| crystal | space group | case | method | remark | result |
|---|---|---|---|---|---|
| P1 Ru1 Ti1 | P-62m, #189 | (10-10) surface plane, 16.1 Å film | r2SCAN+SOC | - | electronic DOS in a window of about ±0.2 eV centered on the Fermi energy 0.672 states/eV per atom |
| Ba3In8Bi3 | Immm | - | r2SCAN+rVV10 | - | resistivity × MFP, worst axis 52.6 ×10⁻¹⁶ Ω m² |
| Ag1 Au1 Ti4 | P4/mmm, #123 | - | DFT-r2SCAN | - | λ at the reflectance dip 570 nm; reflectance at the dip 58 % |
| Fe4 Mn1 V1 | F-43m, #216 | on the lattice of VMoFe4 | DFT-r2SCAN | doubtful | elastic stiffness coefficient c44 106.2 GPa; maximum atom-resolved spin moment 3.781 Bohr magnetons; Poisson's ratio (Voigt–Reuss–Hill average) 0.233; aggregate compressional wave velocity V_P 6.251 km s⁻¹; aggregate shear-wave velocity V_S 3.687 km s⁻¹; Debye temperature from elastic wave velocities 522.5 K |
| Ag1 Ga1 Hf1 Pd1 | F-43m, #216 | - | DFT-HSE06 | - | lowest zone-center optical phonon frequency (negative if imaginary) 104.2 cm-1 |
| Al1 Ca1 H1 Sn1 | P3m1, #156 | - | DFT-PBEsol | doubtful | average electronic part of the relative permittivity 16.59; directionally averaged long-wavelength refractive index 4.073 |
| V6MoMn | P4/mmm | (101) surface, ending in 2 V over 2 V and MoMn and, on the other side, ending in 2 V over MoMn | DFT-r2SCAN | - | average surface energy 2.68 J/m2; mean direction-averaged surface stress (tensile positive) 1.1 N/m |
| Mg2 O6 Ti1 Zr1 | R3, #146 | -1.2% biaxial strain in the (11-20) plane | rigid-ion Morse (force field) | - | strain energy per atom 3.508 meV per atom; mean in-plane stress σ_∥ (positive = tensile) -4.312 GPa |
| Y4GeTeS2 | P2/m | - | DFT-r2SCAN | - | centroid of the occupied Te 5s PDOS (E_F = 0) -12.70 eV; per-atom electron population of the occupied Te(5p) states 4.5; centroid of the occupied Te 5p PDOS (E_F = 0) -4.28 eV; per-atom electron population of the occupied S(3p) states 4.7; centroid of the occupied S 3p PDOS (E_F = 0) -5.17 eV |
| P63/mmc MoSe2(0001) on P63/mmc BN(0001), fit 2 | - | - | r2SCAN+rVV10 | - | separation work 0.353 J/m2; shortest nearest-neighbor distance across the interface 3.46 Å; interfacial dipole 0.234 eV |
| As3 Ge2 Si1 | C2/m, #12 | Sn_As defect, site 4i at 0.34 0 0.95 | DFT-HSE06 | - | acceptor ionization energy (−/0) 0.04 eV; (−/0) thermodynamic transition level below the conduction band edge 1.06 eV |
| NbVSb4 | Cm | - | DFT-r2SCAN | - | net magnetization 0.00 μB per atom |
| TcSi | P213 | - | DFT-r2SCAN | metallic, and in good metals electrons carry most of the heat | Wiedemann–Franz electronic thermal conductivity at 300 K 11 W/(m K); K/G 2.24; compressional wave velocity 7.01 km s⁻¹; transverse acoustic velocity 3.71 km s⁻¹; Debye sound velocity v_D 4.15 km s⁻¹; characteristic Debye temperature Θ 521 K; κ_min 1.4 W/(m K) |
| Nd1 Se1 Te2 | Cmcm, #63 | - | optB86b-vdW | 4f levels left out | computed band-gap energy 0.00 eV |
| ZnSnAs1.792Sb0.208 | I-42d, #122 | randomly mixed alloy | r2SCAN+rVV10 | - | avg. NN spacing (Zn–Sb) 2.60 Å; avg. NN spacing (Zn–As) 2.46 Å; avg. NN spacing (Sn–Sb) 2.77 Å; avg. NN spacing (Sn–As) 2.62 Å |
| Cd1 In2 Na1 O12 P3 | C2/c, #15 | - | DFT-r2SCAN | - | EFG tensor eigenvalue V_zz for Na 1.71 ×10²¹ V/m²; EFG asymmetry parameter η at the Na site 0.31; abs(C_Q) for Na 4.30 MHz; Na NQR frequency ν_NQR (highest line) 2.18 MHz; EFG tensor eigenvalue V_zz for Cd -5.68 ×10²¹ V/m²; EFG asymmetry parameter η at the Cd site 0.75 |
| Ac1 Al8 Fe4 | I4/mmm, #139 | - | DFT-r2SCAN | - | net magnetization 0.00 μB per atom |
| perovskite lanthanum titanium trioxide | Pnma, #62 | - | DFT-r2SCAN | doubtful | electronic DOS in a window of about ±0.4 eV centered on the Fermi energy 0.491 states/eV per atom |
| Li6 S2 Se1 | I4/mmm, #139 | - | PET-OMAD-S+D3(BJ) (machine-learned potential) | - | lowest zone-center optical phonon frequency (negative if imaginary) 121.7 cm-1 |
| B1 Co1 Mo1 | Pnma, #62 | - | DFT-r2SCAN | - | Δa/a (%) per 1% ΔV/V 0.34; Δb/b (%) per 1% ΔV/V 0.32; Δc/c_0 in percent at a ΔV/V_0 of 1% 0.33 |
| Ag1 O7 P2 Sc1 | C2, #5 | at 600 K | DFT-r2SCAN | - | frequency at which the normalised accumulated lattice thermal conductivity reaches 50% 119 cm-1; frequency at which the normalised accumulated lattice thermal conductivity reaches 90% 519 cm-1 |
| Cu1 Mn2 Pd1 Sb2 | R3m, #160 | - | DFT-r2SCAN | - | resistivity × MFP, worst axis 24.3 ×10⁻¹⁶ Ω m²; degree of transport spin polarisation 94 % |
| Cd4 Se3 Te1 | P-43m, #215 | - | r2SCAN+rVV10 and r2SCAN | - | wavenumber of the most intense infrared band 166 cm-1; intensity of the strongest IR band 649 km/mol; sum of IR intensities 1220 km/mol; highest polar longitudinal optical phonon frequency 198 cm-1 |
| melilite-type distrontium magnesium disilicate | - | - | r2SCAN+rVV10 | - | crystallographic density D_x 3.72 g/cc; energy above the convex hull of competing phases -8 meV per atom; E_coh 6.23 eV/atom |